[r2SCAN] Co₃Ti₂Zn [P4/mmm]: elastic constant (C11) = 255 GPa, elastic constant (C12) = 126 GPa, elastic constant (C13) = 99.9 GPa, elastic constant (C33) = 259 GPa, elastic constant (C44) = 86.2 GPa, elastic constant (C66) = 128 GPa
[r2SCAN] IrRh₆Ta [P4/mmm]: elastic constant (C11) = 524 GPa, elastic constant (C12) = 138 GPa, elastic constant (C13) = 217 GPa, elastic constant (C33) = 449 GPa, elastic constant (C44) = 190 GPa, elastic constant (C66) = 123 GPa
[r2SCAN] B₂NbRu₅Y₂ [P4/mbm]: elastic constant (C11) = 346 GPa, elastic constant (C12) = 167 GPa, elastic constant (C13) = 126 GPa, elastic constant (C33) = 386 GPa, elastic constant (C44) = 93.7 GPa, elastic constant (C66) = 115 GPa
[r2SCAN] Cr₂Ni₆Pt [C2/m]: elastic constant (C44) = 138 GPa, elastic constant (C55) = 87.0 GPa, elastic constant (C66) = 134 GPa, elastic constant (C15) = 36.8 GPa, elastic constant (C25) = 2.3 GPa, elastic constant (C35) = -39.1 GPa
[r2SCAN+U] KCr(C₂O₄)₂·2H₂O [C2/m]: elastic constant (C11) = 34.0 GPa, elastic constant (C12) = 17.6 GPa, elastic constant (C13) = 14.4 GPa, elastic constant (C22) = 56.1 GPa, elastic constant (C23) = 11.8 GPa, elastic constant (C33) = 47.9 GPa
[r2SCAN] Pt₂Rh₂Ru [Immm]: elastic constant (C11) = 521 GPa, elastic constant (C12) = 210 GPa, elastic constant (C13) = 157 GPa, elastic constant (C22) = 442 GPa, elastic constant (C23) = 222 GPa, elastic constant (C33) = 460 GPa
[r2SCAN] ordered Ta₀.₃Nb₀.₇ [C2/m]: elastic constant (C46) = -13.5 GPa
[r2SCAN] Au₄In [C2/m]: elastic constant (C44) = 27.9 GPa, elastic constant (C55) = 16.2 GPa, elastic constant (C66) = 27.3 GPa, elastic constant (C15) = -4.0 GPa, elastic constant (C25) = -0.7 GPa, elastic constant (C35) = 2.4 GPa
[r2SCAN+rVV10] YBiI6 [C2]: elastic constant (C11) = 24.5 GPa, elastic constant (C12) = 8.0 GPa, elastic constant (C13) = 5.0 GPa, elastic constant (C22) = 24.9 GPa, elastic constant (C23) = 5.1 GPa, elastic constant (C33) = 19.7 GPa
[r2SCAN] MnMoPt₂ [P4/mmm]: elastic constant (C11) = 438 GPa, elastic constant (C12) = 62.8 GPa, elastic constant (C13) = 156 GPa, elastic constant (C33) = 364 GPa, elastic constant (C44) = 143 GPa, elastic constant (C66) = 87.6 GPa
[r2SCAN+U] CoO₄Re [Cmmm]: elastic constant (C11) = 374 GPa, elastic constant (C12) = 55.6 GPa, elastic constant (C13) = 116 GPa, elastic constant (C22) = 273 GPa, elastic constant (C23) = 138 GPa, elastic constant (C33) = 408 GPa
[r2SCAN] AuCu₈ [I4/mmm]: elastic constant (C11) = 252 GPa, elastic constant (C12) = 93.0 GPa, elastic constant (C13) = 144 GPa, elastic constant (C33) = 201 GPa, elastic constant (C44) = 80.8 GPa, elastic constant (C66) = 29.6 GPa
[r2SCAN+rVV10] C₁₂H₁₂CoN₈ [P2₁/c]: elastic constant (C44) = 10.0 GPa, elastic constant (C55) = 18.8 GPa, elastic constant (C66) = 9.7 GPa, elastic constant (C15) = 9.3 GPa, elastic constant (C25) = 1.9 GPa, elastic constant (C35) = 16.8 GPa
[r2SCAN+U] Ba₂O₂₂Ti₁₃ [P2₁]: elastic constant (C11) = 287 GPa, elastic constant (C12) = 105 GPa, elastic constant (C13) = 100 GPa, elastic constant (C22) = 239 GPa, elastic constant (C23) = 105 GPa, elastic constant (C33) = 252 GPa
[r2SCAN] Ca12Al14O33 [I-4]: elastic constant (C11) = 184 GPa, elastic constant (C12) = 63.6 GPa, elastic constant (C13) = 67.6 GPa, elastic constant (C33) = 184 GPa, elastic constant (C44) = 50.4 GPa, elastic constant (C66) = 51.5 GPa
[r2SCAN] Ag₃Se₂ [P4̄2₁m]: elastic constant (C11) = 74.4 GPa, elastic constant (C12) = 44.5 GPa, elastic constant (C13) = 56.5 GPa, elastic constant (C33) = 81.2 GPa, elastic constant (C44) = 9.1 GPa, elastic constant (C66) = 11.5 GPa
[r2SCAN] LaGa3 [C2/m]: elastic constant (C11) = 161 GPa, elastic constant (C12) = 33.1 GPa, elastic constant (C13) = 31.1 GPa, elastic constant (C22) = 127 GPa, elastic constant (C23) = 52.7 GPa, elastic constant (C33) = 143 GPa
[r2SCAN] AuPd₄Pt₂ [C2/m]: elastic constant (C44) = 69.8 GPa, elastic constant (C55) = 40.1 GPa, elastic constant (C66) = 76.7 GPa, elastic constant (C15) = -20.9 GPa, elastic constant (C25) = 5.2 GPa, elastic constant (C35) = 18.4 GPa
[r2SCAN+rVV10] Al₂GaTe₃ [C2/m]: elastic constant (C44) = 11.4 GPa, elastic constant (C55) = 11.7 GPa, elastic constant (C66) = 16.2 GPa, elastic constant (C15) = 5.9 GPa, elastic constant (C25) = 5.4 GPa, elastic constant (C35) = 9.1 GPa
[r2SCAN] Fe₂Hf₃Mn [P4/mmm]: elastic constant (C11) = 230 GPa, elastic constant (C12) = 54.0 GPa, elastic constant (C13) = 70.5 GPa, elastic constant (C33) = 220 GPa, elastic constant (C44) = 62.2 GPa, elastic constant (C66) = 67.1 GPa
[r2SCAN] GeLi₂S₄Sr [I4̄2m]: elastic constant (C11) = 88.3 GPa, elastic constant (C12) = 28.6 GPa, elastic constant (C13) = 30.6 GPa, elastic constant (C33) = 56.4 GPa, elastic constant (C44) = 27.0 GPa, elastic constant (C66) = 29.0 GPa
[r2SCAN] CaO₈TeZr₂ [Cmmm]: elastic constant (C44) = 61.1 GPa, elastic constant (C55) = 92.2 GPa, elastic constant (C66) = 41.0 GPa
[r2SCAN] Ga2SeS2 [Cc]: elastic constant (C46) = -1.7 GPa
[r2SCAN+rVV10] C₄H₆O₄Zn [P2₁/c]: elastic constant (C11) = 19.6 GPa, elastic constant (C12) = 9.3 GPa, elastic constant (C13) = 8.0 GPa, elastic constant (C22) = 34.8 GPa, elastic constant (C23) = 3.9 GPa, elastic constant (C33) = 15.3 GPa